a (211)-oriented BaSrPdAg surface (#216) was studied in r²SCAN+rVV10, where its surface energy equals 0.69 J/m². Within PBEsol, a (10-10)-oriented ordered Zr0.5Hf0.5C surface (#166) (4.7 Å thick) is found to have a surface energy of 4.22 J/m². As measured, TiO2 (rutile, P42/mnm) has a mean surface energy of 2.2 J/m² (anhydrous surface). The (100) surface of TiO2(B) (C2/m) (17.6 Å film) was studied in PET-OMat-S (machine-learned potential), where its surface energy equals 0.74 J/m². The (100) surface of CaNiGe (Pnma) (no spin) was studied in r2SCAN, where its surface energy equals 0.90 J/m². The (01-15) surface of ThB2C (R-3m) was studied in r²SCAN+rVV10, where its surface energy equals 2.23 J/m². Within PBE, the (001) surface of CaHf2Ge2H (P-4m2) (another cut) (remark: perhaps lowered by a distortion) is found to have a surface energy of 0.28 J/m². Within PBEsol, a (11-20)-oriented ordered Ga0.4Al0.6As surface (#160) (4.1 Å thick) (remark: doubtful: it includes the strain energy of another functional's geometry) is found to have a surface energy of 0.66 J/m². Within r²SCAN+rVV10, the (001) surface of BaZr2TeS3 (I4/mmm) is found to have a surface energy of 0.31 J/m².